We ran PET-OMat-S (machine-learned potential) on NbMo2 (Cmme) (remark: without LO-TO splitting) and found that its highest phonon wavenumber at q = 0 (without LO–TO splitting) is 245 cm⁻¹.
We ran r2SCAN on Y(HF)(BF4)2F (P21/m) (remark: has imaginary modes; without LO-TO splitting) and found that its highest phonon wavenumber at q = 0 (without LO–TO splitting) is 3282 cm⁻¹.